DFT results

TaCuSi in P-62m; Meep, on r2SCAN; contrast for dense lines and spaces on the mask 96.1 %; reticle-induced offset in best focus between two pitches 5.4 nm